r²SCAN run on CaF8Li2Sn (I-4) finished: electron DOS effective mass = 0.90 m_0, Nc at 300 K = 2.2e+19 cm^-3, energy difference between the first and second conduction bands = 4.10 eV, hole eff. mass = 8.5 m_0, density of states effective mass of holes = 19 m_0, effective density of states at the valence band edge at 300 K = 2.1e+21 cm^-3
r²SCAN run on Ag2In2S6Si (Cc) finished: highest linear electro-optical (Pockels) coefficient = 2.80 pm/V, max. electro-optic FOM (n³r) = 40.3 pm/V, max. EO figure of merit n³r/εr (εr parallel to the field) = 4.01 pm/V
r²SCAN+rVV10 shifted to the HSE06 gap run on C10H11NO4 (P-1) finished: long-wavelength refractive index = 1.76, ε_inf = 3.09, refractive index n (λ = 589 nm) = 1.82, birefringence Δn at long wavelengths = 0.384, birefringence (λ = 589 nm) = 0.464, constringence = 16
r²SCAN run on Ru3Sc2Sn (Cmmm) finished: elastic constant C44 = 82.4 GPa, elastic constant C55 = 68.7 GPa, elastic constant C66 = 92.6 GPa
r²SCAN run on Nb2Pd3Pt (Pmm2) finished: formation energy = -0.54 eV atom⁻¹
r²SCAN+rVV10 run on C2/c Cu6Sn5(100) on Fm-3m PbS(110) finished: shortest nearest-neighbor distance across the interface = 2.27 Å, interfacial dipole shift = 0.591 eV
r²SCAN run on Fe2VSi (Fm-3m), (110) surface, ending in Fe2VSi over Fe2VSi finished: mean tensile surface stress (τ11 + τ22)/2 = 1.9 N/m
r²SCAN run on ScTi2 (Cmcm) finished: Im ε_inter at ħω = 0.5 eV = 52, Im ε_inter at ħω = 0.75 eV = 45, Im ε_inter at ħω = 1 eV = 33, Im ε_inter at ħω = 1.25 eV = 31, Im ε_inter at ħω = 1.5 eV = 30, Im ε_inter at ħω = 2 eV = 24
r²SCAN run on CuF6Nb (Fm-3m) finished: elastic constant C11 = 69.3 GPa, elastic constant C12 = 40.9 GPa, elastic constant C44 = 5.3 GPa
r²SCAN+rVV10 run on AcRbS4V (P2_1/m) finished: formation energy = -1.71 eV atom⁻¹
r²SCAN run on AgAl2FeIr2Ti2 (P-4m2) finished: magnitude of the Fe spin magnetic moment with spin-orbit coupling = 2.09 μB
r²SCAN run on double perovskite calcium orthotellurate (remark: without LO-TO splitting) finished: highest-frequency Γ mode without LO–TO splitting = 722 cm⁻¹
r²SCAN+SOC run on O2Sc3Sn (P6_3/mmc), shear strain of +1.5% between the [0001] and [1-100] directions finished: theoretical band gap = 0.00 eV
r²SCAN+rVV10 run on a-Ga0.39Sn0.39Zn0.22O1.585 (remark: a learned potential made the glass) finished: harmonic heat capacity at 500 K = 0.508 kJ/(kg K), harmonic heat capacity at 600 K = 0.525 kJ/(kg K)
r²SCAN run on Nb5WCr4 (P4/mmm) finished: volume = 15.2 Å³/atom
r²SCAN run on NbW6Al (P4/mmm), +1.6% biaxial strain in the (001) plane finished: unit-cell edge length a = 4.558 Å, cell length c = 6.267 Å, mass per unit volume = 15.60 g/cm3, mean NN distance = 2.762 Å, minimum distance from Nb to its nearest neighbors = 2.759 Å, d_max from Nb to its first coordination shell = 2.759 Å
HSE run on AlTiZn (Immm) (remark: doubtful: it includes the strain energy of another functional's geometry) finished: formation energy = -0.32 eV atom⁻¹
r²SCAN run on N2SnTi3 (P6_3/mmc) finished: bulk modulus = 182 GPa
r²SCAN+SOC run on V2CGe (P63/mmc) finished: volume = 11.7 Å³/atom
MACE-MPA-0 (machine-learned potential) run on IrRhRuW (F222) finished: volume = 14.6 Å³/atom
HSE03 run on STeTi (P3m1), biaxially strained by +3.6% in the (0001) plane (remark: doubtful: the gap is so narrow that the bands may be crossed or inverted) finished: theoretical Eg (direct) = 0.314 eV
HISS run on NbVO5 (P21/m), (010) surface, 7.4 Å film finished: theoretical band gap = 4.16 eV
r²SCAN run on CNi32Si16Zr8 (C2/m), spin polarisation off finished: volume = 12.4 Å³/atom
r²SCAN run on Mg5Au4Ge (P4/mmm) finished: Im ε_inter at ħω = 0.5 eV = 68, Im ε_inter at ħω = 0.75 eV = 59, Im ε_inter at ħω = 1 eV = 31, Im ε_inter at ħω = 1.25 eV = 30, Im ε_inter at ħω = 1.5 eV = 25, Im ε_inter at ħω = 2 eV = 9.7
GGA-PBEsol run on Sr29Pb2La2Cr31O128 (I-4) finished: magnetization M = 0.00 μ_B/atom
r²SCAN run on FeIr6Ga5 (Immm) finished: mass per unit volume = 15.7 g/cm3
HSE run on MgN2Ti (R-3m) finished: volume = 9.7 Å³/atom
r²SCAN run on In2IrMg (Cmcm) finished: D(EF) with spin-orbit interaction = 0.36 per eV per atom
GGA-PBE run on Na2W2O7 (sodium ditungstate) (Cmce) (remark: of the electrons alone, at long wavelengths) finished: real part of the refractive index = 1.78, double refraction = 0.226
r²SCAN run on NbV2Ga2 (P4/mbm) finished: volume-specific absorption cross-section σ_abs/V of a small sphere in H₂O (400–700 nm) = 12 μm²/μm³, volume-specific absorption cross-section σ_abs/V of a small sphere in H₂O (700–1350 nm) = 4.2 μm²/μm³
HSE run on 4H-silicon carbide (P6_3mc), point defect N_{i} finished: zero-phonon transition energy for hole capture by the q = -1 defect = 2.08 eV, lattice reorganization energy λ (h⁺ capture, initial q = -1) = 1.34 eV, mean phonon energy Eph for capture of a hole by the -1 charge state = 61 meV, classical activation barrier to radiationless hole capture at a centre of charge -1 = 0.10 eV
r²SCAN run on Sr2CuAg3Sn4 (P-4m2) finished: mass per unit volume = 6.95 g/cm3